DFT results

| Crystal | Space group | Theory | Remark | Result |
|---|---|---|---|---|
| Co2Si | P-62m, #189 | AM05 | - | unit cell volume (9 atoms) 97.24 Å³ |
| CsLuSI2 | Pnma, #62 | DFT (PBE) | - | unit cell volume 813.6 Å³; number of atoms in the cell 20; volume per atom 40.68 Å³ |
| RuSi2 | Fm-3m, #225 | r2SCAN meta-GGA | - | unit cell volume 179.9 Å³; number of atoms in the cell 12 |
| In5ScN6 | P31m, #157 | DFT (PBEsol) | - | unit cell volume (12 atoms) 183.0 Å³; volume per atom 15.25 Å³ |
| Ta8V | I4/mmm | r2SCAN meta-GGA | - | unit cell volume 316.0 Å³; number of formula units Z 2; volume per atom 17.55 Å³ |
| TiGe | Pnma, #62 | r2SCAN meta-GGA | - | unit cell volume 127.5 Å³; number of formula units Z 4; volume per atom 15.94 Å³ |
| Ba4HfSn2RuO12 | R-3m, #166 | DFT (PBEsol) | - | unit cell volume (hexagonal axes, Z = 3) 878.9 Å³ |
| monoclinic InSe | - | PBE+D3 | doubtful: it relaxed to a cell whose proportions differ from the given one's by over 8% | unit cell volume 223.8 Å³; number of formula units Z 4 |
| HfZr3O8 | C222, #21 | DFT-LDA | - | unit cell volume 332.3 Å³; number of formula units Z 2 |
| Cu2BeGeSe4 | I-4, #82 | r2SCAN+rVV10 | - | unit cell volume 319.8 Å³; number of atoms in the cell 16; volume per atom 19.99 Å³ |
| In4N2PAs | I-4, #82 | vdW-DF2 | - | unit cell volume 366.5 Å³; number of atoms in the cell 16; volume per atom 22.91 Å³ |
| ZrTiAs2 | P63mc | r2SCAN meta-GGA | - | unit cell volume (8 atoms) 151.0 Å³ |
| Sn3Ge4 | C2/m | DFT (PBEsol) | - | unit cell volume (28 atoms) 775.1 Å³ |
| RuRh3 | Pmmm, #47 | optB86b-vdW | - | unit cell volume 54.69 Å³; number of atoms in the cell 4 |
| Y4Fe3B6 | R-3m, #166 | DFT (PBE) | - | unit cell volume (hexagonal axes) 537.8 Å³; number of formula units Z 3; volume per atom 13.79 Å³ |
| Ir5Au | P4/mmm, #123 | HSE06 hybrid DFT | - | unit cell volume (6 atoms) 87.28 Å³ |
| Ba3Sc4O9 | R-3, #148 | r2SCAN meta-GGA | - | unit cell volume (hexagonal axes, Z = 3) 691.2 Å³ |
| alpha-UO3 | P-3m1, #164 | DFT (PBEsol) | - | unit cell volume (Z = 1) 50.43 Å³ |
| Hf6Co8Be15 | R3m, #160 | r2SCAN meta-GGA | - | unit cell volume (hexagonal axes, Z = 3) 982.2 Å³ |
| TiCrC2 | R3m, #160 | HSE06 hybrid DFT | - | unit cell volume (hexagonal axes, Z = 3) 107.7 Å³ |
| ordered Si0.5Ge0.25Sn0.25 | P3m1, #156 | DFT (PBEsol) | - | unit cell volume 190.0 Å³; number of atoms in the cell 8; volume per atom 23.75 Å³ |
| SrCaPt2Ga2 | P-3m1 | HSE06 hybrid DFT | - | unit cell volume 135.0 Å³; number of atoms in the cell 6 |
| Li2CuAlN2 | Pmn21, #31 | revPBE | - | unit cell volume (12 atoms) 119.3 Å³; volume per atom 9.938 Å³ |
| cubic SrRuO3 | Pm-3m | DFT-LDA | doubtful | unit cell volume 58.20 Å³; number of formula units Z 1 |